* HP1-SiS2 (P2_1/c), +3.6% shear strain between [010] and [100]: BLYP+D3 (remark: doubtful) electron effective mass 0.63 electron masses
* Na4Ce3HoS8 (R-3m): r²SCAN electron effective mass 1.30 electron masses